Computed values

the study of a defect (r2SCAN, against HSE06's band edges) gives interstitial Pd in Zr2ON2 (space group C2/m) a defect formation energy at mid-gap under the most favorable growth conditions of 2.80 eV and an interstitial E_f at E_F = E_g/2 (elemental chemical potential) of 2.69 eV.